Task: estimate the DFT-r2SCAN result for the (110) surface plane of orthorhombic Bi2TeO6 (Cmce) (outermost layer half a layer of TeO2, subsurface O).
Answer: Δz of surface O (positive away from the slab center) -0.02 Å and Δz of surface Te (positive away from the slab center) 0.16 Å